First-principles data

| Crystal | Space group | Functional | Result |
|---|---|---|---|
| TaNiP | Pnma | r2SCAN meta-GGA | volume of the unit cell (12 atoms) 152.9 Å³ |
| Li₂HgGeSe₄ | Pna2₁ | r2SCAN+rVV10 | unit cell volume (32 atoms) 787.8 Å³; volume per atom 24.62 Å³ |
| Sc3HfCu8 | R3m | PET-OMat-S (machine-learned potential) | cell volume V (hexagonal axes, 36 atoms) 540.7 Å³ |
| Ru3Rh | R-3m | PET-OMat-S (machine-learned potential) | unit cell volume (hexagonal axes, Z = 3) 166.4 Å³ |
| BeZn₁₅Ge₁₆P₃₂ | I-4 | r2SCAN meta-GGA | conventional cell volume 2531 Å³; number of formula units Z 2 |
| ZnHgSeTe | P3m1 | r2SCAN meta-GGA | unit cell volume (4 atoms) 115.6 Å³ |
| Y₈Pt₃PTe₄ | R-3m | r2SCAN+rVV10 | cell volume V (hexagonal axes) 1277 Å³; number of formula units Z 3 |
| CsRb(BH₄)₂ | R-3m | r2SCAN meta-GGA | cell volume V (hexagonal axes) 544.7 Å³; number of formula units Z 3 |